Computed values

compound  symmetry  system  method  incorporated F content x (atoms/f.u.)
Ir₂Er₆BaPo₂  Imm2, No. 44  element: F  the filling of voids (a learned potential's choice of filling)  2